First-principles data

trigonal KPrCr2O8 in P-3m1, #164; DFT-r2SCAN; electrons per atom (filled shells, O 2p): 4.7; band centre from the valence band top (filled shells, O 2p): -1.78 eV
monoclinic Rb3YNp2Se6 in C2/m, #12; r2SCAN+rVV10 shifted to the HSE06 gap; theoretical onset above band gap: 0.27 eV; onset of direct absorption at 10 per μm: 2.30 eV; direct absorption at 589 nm: 6.1 per μm; efficiency of an ideal solar cell 0.5 μm thick by direct absorption: 20.1 %
monoclinic LuNbO4 in P2/c, #13, Nb_i center; DD-RSH-CAM; transition level above valence band (+5/+4): 2.09 eV; transition level below conduction band (+5/+4): 3.92 eV; transition level above valence band (+4/+3): 3.12 eV; transition level below conduction band (+4/+3): 2.89 eV; transition level above valence band (+3/+2): 3.80 eV; transition level below conduction band (+3/+2): 2.22 eV
orthorhombic Ba2ZnS3 in Pnma, #62, p-type carriers; HSE06 with spin–orbit coupling; Seebeck coefficient at 300 K (doping 1e+18 per cm³): 528 μV/K; Seebeck coefficient at 300 K (doping 1e+19 per cm³): 333 μV/K; Seebeck coefficient at 300 K (doping 1e+20 per cm³): 166 μV/K
hexagonal Zr5CuSn3 in P63/mcm, #193; DFT-r2SCAN; field gradient Vzz (Cu): 0.54 ×10²¹ V/m²; field gradient's asymmetry (Cu): 0.00; quadrupole coupling size (Cu): 2.85 MHz; highest NQR line (Cu): 1.43 MHz; field gradient Vzz (Sn): 8.47 ×10²¹ V/m²; field gradient's asymmetry (Sn): 0.83
2H-YCuO2 in P63/mmc, #194, V_Y center; r2SCAN with HSE06 band edges (remark: further charges may be stable); emission width at 300 K (electron capture at charge -2): 0.48 eV
tetragonal BaCa2SbP in P4mm, #99, at 300 K; r2SCAN+rVV10; lattice thermal conductivity: 2.6 W/(m K); isotopically pure lattice thermal conductivity: 2.6 W/(m K); lattice thermal conductivity in 100 nm grains: 1.8 W/(m K); lattice thermal diffusivity: 2.5 mm²/s; isochoric heat capacity: 1.04 MJ/(m³ K); heat capacity weighted anharmonic linewidth percent of frequency: 2.2
orthorhombic Sn2SeS in Pmc21, #26; r2SCAN+rVV10; bulk modulus: 32 GPa